V₃B₂/AlAs(001) contact by r²SCAN → γ_int 1.28 J m⁻²
UKRb₂Br₆ (C2/m) by r2SCAN+U → energy above the ground-state hull 36 meV atom⁻¹, theoretical density 3.77 g cm⁻³
Ga₃Au₂Y₃ (Cmcm) by r²SCAN → unscreened Drude plasma energy 3.17 eV, lowest bare plasma energy over all polarisations 2.29 eV, lowest plasmon energy 13.48 eV, LSPR quality factor −ε′/ε″ (λ = 633 nm) 0.26, absorptance averaged over the solar spectrum in the opaque limit 45 %, luminous transmittance of a 10 nm thick film 35 %
DyAl (Pbcm) by r²SCAN → Eliashberg coupling constant λ 0.31, share of the total EPC constant due to the three lowest-frequency phonon branches 11 %, T_c (superconducting, no 4f moments) 0.00 K, SC transition temperature including gap anisotropy in the absence of 4f moments 0.00 K, γ (with electron-phonon mass enhancement) 3.2 mJ/(K² mol of formula units), sum of the spin-up and spin-down DOS at the Fermi energy 0.52 per eV per atom
CoFe₃Pa₂ (R3̄m) by r²SCAN → net magnetization 0.13 μB/atom
IrSr₃Ba (Cmcm), Ir-193 Mossbauer data by r2SCAN+rVV10 → isomer shift at Ir nuclei with respect to a metallic Ir absorber 2.92 mm/s
YBiP₂O₈ (I4̄m2), Oᵢ defect, under the most favorable growth conditions for the defect by r2SCAN with HSE06 band edges → defect formation energy at the valence band maximum (q = +2) 3.05 eV, defect formation energy at the valence band maximum (q = +1) 2.43 eV, defect formation energy at the valence band maximum (q = 0) 3.28 eV, defect formation energy at the valence band maximum (q = -1) 6.18 eV, defect formation energy at the valence band maximum (q = -2) 8.66 eV
AlIr₂Hf₂ (Immm) by r²SCAN → number of 5d electrons per hafnium atom in filled states 2.9, occupied Hf 5d band center relative to the Fermi level -2.88 eV, number of 5d electrons per iridium atom in filled states 8.0, occupied Ir 5d band center relative to the Fermi level -3.41 eV, number of 3p electrons per aluminum atom in filled states 2.3, occupied Al 3p band center relative to the Fermi level -3.81 eV
(110)-oriented InPt₂Sr₂ surface (C2/c), terminated by a half layer of Sr over Pt by r²SCAN → isotropic part of the surface stress tensor (positive for tension) 0.9 N/m
largely disordered Tc₃Pb/Al₂O₃ gate stack, with 4.5 O/nm² at the interface by r²SCAN (remark: a learned potential made the glass; this method failed its lab check) → WF_eff 5.099 eV
ZnRh₉Fe₂ (P4/mmm) by r²SCAN → number of 3d electrons per iron atom in filled states 6.4, occupied Fe 3d band center relative to the Fermi level -3.66 eV, number of 4d electrons per rhodium atom in filled states 8.3, occupied Rh 4d band center relative to the Fermi level -2.77 eV, number of 3d electrons per zinc atom in filled states 10, occupied Zn 3d band center relative to the Fermi level -7.10 eV
PaKCsF₆ (P3̄1c) by r²SCAN → energy above the ground-state hull 57 meV atom⁻¹, E_coh 5.12 eV atom⁻¹, theoretical density 3.82 g cm⁻³, DFT+SOC formation energy -3.651 eV atom⁻¹
Al₄Ru₂Ti₃Sc₃ (I4/mmm) by DFT-LDA (remark: doubtful: it includes the strain energy of another functional's geometry) → energy relative to the composition-weighted average of Sc₃RuAl₂ and Ti₃RuAl₂ in their P4/mmm forms 17.74 meV atom⁻¹
AlInPd₂Pt₂Ti₂ (P4̄m2) by DFT-LDA → near-Fermi-level density of states (DOS, window half-width ≈ 0.2 eV) 0.781 states/eV per atom
AgHoTe₂ (P4̄2₁m), electron carriers by HSE → (S²σ/τ)_max at T = 300 K subject to abs(S) ≥ 100 μV/K 8.8 ×10¹⁰ W/(m K² s), (S²σ/τ)_max at T = 600 K subject to abs(S) ≥ 100 μV/K 33 ×10¹⁰ W/(m K² s)
GaCr3HfSe8 (R3m) by r²SCAN → energy above the ground-state hull 8 meV atom⁻¹, E_coh 4.05 eV atom⁻¹, theoretical density 5.86 g cm⁻³, DFT+SOC formation energy -0.976 eV atom⁻¹